Calculated properties

1. Cd5SSeTe3 (Cm, monoclinic): vdW-DF-cx volume of the conventional unit cell (20 atoms) 617.2 Å³
2. GeSi$_{7}$C$_{8}$ (P3m1): r2SCAN volume of the conventional unit cell 168.4 Å³, number of formula units Z 1
3. LiPd$_{6}$Si$_{4}$ (P$\bar{6}$m2): r2SCAN volume of the conventional unit cell 162.7 Å³, number of atoms in the cell 11
4. Sc$_{6}$Pd$_{2}$S (P2$_{1}$/c): r2SCAN volume of the conventional unit cell (18 atoms) 380.7 Å³
5. SrHfZn$_{2}$ (P4/mmm): MACE-MPA-0 (machine-learned potential) volume of the conventional unit cell (Z = 1) 91.35 Å³, volume per atom 22.84 Å³
6. CrF$_{2}$ (chromium(II) fluoride) (P2$_{1}$/c): PBE volume of the conventional unit cell (Z = 2) 82.67 Å³
7. FeZrNbO$_{6}$ (P4$_{2}$nm): r²SCAN+U volume of the conventional unit cell (Z = 2) 211.0 Å³
8. Y3AlS (R-3m): HSE06 volume of the conventional unit cell (hexagonal axes, Z = 3) 401.1 Å³